Calculated properties

CrLa2O2Se2 (P-1) by r2SCAN meta-GGA -> field gradient Vzz (La) 13.0 ×10²¹ V/m², field gradient's asymmetry (La) 0.82, quadrupole coupling size (La) 64.7 MHz, highest NQR line (La) 12.9 MHz, field gradient Vzz (Cr) 2.15 ×10²¹ V/m², field gradient's asymmetry (Cr) 0.28
SnCo2La2Si (P4mm) by r2SCAN meta-GGA -> field gradient Vzz (Si) 0.71 ×10²¹ V/m², field gradient's asymmetry (Si) 0.00
BiBaK (P6_3/mmc) by r2SCAN+rVV10 -> field gradient Vzz (K) 1.41 ×10²¹ V/m², field gradient's asymmetry (K) 0.00, quadrupole coupling size (K) 2.06 MHz, highest NQR line (K) 1.03 MHz, field gradient Vzz (Ba) -3.92 ×10²¹ V/m², field gradient's asymmetry (Ba) 0.00
CoFe4 (C2/m) by r2SCAN meta-GGA -> field gradient Vzz (Co) 2.18 ×10²¹ V/m², field gradient's asymmetry (Co) 0.01, quadrupole coupling size (Co) 22.1 MHz, highest NQR line (Co) 4.74 MHz
Pr2SiO4CN2 (P-1) by r2SCAN meta-GGA -> field gradient Vzz (Si) -2.79 ×10²¹ V/m², field gradient's asymmetry (Si) 0.41, field gradient Vzz (C) -4.19 ×10²¹ V/m², field gradient's asymmetry (C) 0.08
TiMg14Ca (P-6m2) by r2SCAN meta-GGA -> field gradient Vzz (Ca) 1.49 ×10²¹ V/m², field gradient's asymmetry (Ca) 0.06, quadrupole coupling size (Ca) 1.47 MHz, highest NQR line (Ca) 0.314 MHz, field gradient Vzz (Ti) -0.96 ×10²¹ V/m², field gradient's asymmetry (Ti) 0.01
RuAg2O4 (C2/m) by r2SCAN meta-GGA -> field gradient Vzz (Ag) -10.6 ×10²¹ V/m², field gradient's asymmetry (Ag) 0.33, field gradient Vzz (Ru) 7.18 ×10²¹ V/m², field gradient's asymmetry (Ru) 0.82, quadrupole coupling size (Ru) 79.9 MHz, highest NQR line (Ru) 21.8 MHz
CuY5 (C2/m) by r2SCAN meta-GGA -> field gradient Vzz (Cu) -2.09 ×10²¹ V/m², field gradient's asymmetry (Cu) 0.63, quadrupole coupling size (Cu) 11.1 MHz, highest NQR line (Cu) 5.92 MHz
Mn3NaI8 (R-3m) by r2SCAN+U+rVV10 -> field gradient Vzz (Na) 0.03 ×10²¹ V/m², field gradient Vzz (Mn) 0.93 ×10²¹ V/m², field gradient's asymmetry (Mn) 0.62, quadrupole coupling size (Mn) 7.45 MHz, highest NQR line (Mn) 2.10 MHz
Fe4NbZr (F-43m) by r2SCAN meta-GGA -> field gradient Vzz (Zr) 0.00 ×10²¹ V/m², field gradient Vzz (Nb) 0.00 ×10²¹ V/m², field gradient Vzz (Fe) -4.84 ×10²¹ V/m², field gradient's asymmetry (Fe) 0.00
AuBa3N (P2_1/m) by r2SCAN+rVV10 -> field gradient Vzz (N) -0.27 ×10²¹ V/m², quadrupole coupling size (N) 0.135 MHz, highest NQR line (N) 0.106 MHz
GaCuRhCa2 (Imm2) by r2SCAN meta-GGA -> field gradient Vzz (Ca) -2.92 ×10²¹ V/m², field gradient's asymmetry (Ca) 0.72, quadrupole coupling size (Ca) 2.88 MHz, highest NQR line (Ca) 0.584 MHz, field gradient Vzz (Rh) -8.05 ×10²¹ V/m², field gradient's asymmetry (Rh) 0.47
SrPd2SiAs (I4mm) by r2SCAN meta-GGA -> field gradient Vzz (As) 12.1 ×10²¹ V/m², field gradient's asymmetry (As) 0.00, quadrupole coupling size (As) 91.0 MHz, highest NQR line (As) 45.5 MHz
Ag2Au3Sn2 (C2/m) by r2SCAN meta-GGA -> field gradient Vzz (Ag) 2.95 ×10²¹ V/m², field gradient's asymmetry (Ag) 0.56, field gradient Vzz (Sn) -17.0 ×10²¹ V/m², field gradient's asymmetry (Sn) 0.06
AgAsF6 (R-3) by r2SCAN meta-GGA -> field gradient Vzz (Ag) -0.111 ×10²¹ V/m², field gradient's asymmetry (Ag) 0.00, field gradient Vzz (As) -0.161 ×10²¹ V/m², field gradient's asymmetry (As) 0.00, quadrupole coupling size (As) 1.21 MHz, highest NQR line (As) 0.605 MHz
InGa2 (Cmmm) by r2SCAN meta-GGA -> field gradient Vzz (In) -1.80 ×10²¹ V/m², field gradient's asymmetry (In) 0.05, quadrupole coupling size (In) 33.7 MHz, highest NQR line (In) 5.61 MHz
Y6As3PS2 (C2/m) by r2SCAN meta-GGA -> field gradient Vzz (P) 0.62 ×10²¹ V/m², field gradient's asymmetry (P) 0.98, field gradient Vzz (S) -0.90 ×10²¹ V/m², field gradient's asymmetry (S) 0.43, quadrupole coupling size (S) 1.52 MHz, highest NQR line (S) 0.782 MHz
CuLuS2 (P3m1) by r2SCAN meta-GGA -> field gradient Vzz (Lu) 3.46 ×10²¹ V/m², field gradient's asymmetry (Lu) 0.00, quadrupole coupling size (Lu) 292 MHz, highest NQR line (Lu) 62.6 MHz, field gradient Vzz (Cu) -1.60 ×10²¹ V/m², field gradient's asymmetry (Cu) 0.00
C5H3NO3S (Pna2_1) by r2SCAN+rVV10 -> field gradient Vzz (N) -1.68 ×10²¹ V/m², field gradient's asymmetry (N) 0.39, quadrupole coupling size (N) 0.829 MHz, highest NQR line (N) 0.703 MHz, field gradient Vzz (S) 16.2 ×10²¹ V/m², field gradient's asymmetry (S) 0.51
KGeNbO5 (C2/c) by r2SCAN meta-GGA -> field gradient Vzz (K) 3.13 ×10²¹ V/m², field gradient's asymmetry (K) 0.34, quadrupole coupling size (K) 4.56 MHz, highest NQR line (K) 2.32 MHz, field gradient Vzz (Ge) -1.80 ×10²¹ V/m², field gradient's asymmetry (Ge) 0.76
GaPt4Rh7 (P-1) by r2SCAN meta-GGA -> field gradient Vzz (Ga) 0.56 ×10²¹ V/m², field gradient's asymmetry (Ga) 0.63, quadrupole coupling size (Ga) 2.33 MHz, highest NQR line (Ga) 1.24 MHz
Fr2PdAs2 (Cmcm) by r2SCAN+rVV10 -> field gradient Vzz (As) 14.0 ×10²¹ V/m², field gradient's asymmetry (As) 0.06, quadrupole coupling size (As) 106 MHz, highest NQR line (As) 52.8 MHz
C5H11Cl2O3V (P-1) by r2SCAN+rVV10 -> field gradient Vzz (V) 6.36 ×10²¹ V/m², field gradient's asymmetry (V) 0.83, quadrupole coupling size (V) 8.00 MHz, highest NQR line (V) 1.59 MHz
ZnBa2O2F2 (I4/mmm) by r2SCAN meta-GGA -> field gradient Vzz (Ba) -8.88 ×10²¹ V/m², field gradient's asymmetry (Ba) 0.00, quadrupole coupling size (Ba) 50.7 MHz, highest NQR line (Ba) 25.3 MHz, field gradient Vzz (Zn) 15.8 ×10²¹ V/m², field gradient's asymmetry (Zn) 0.00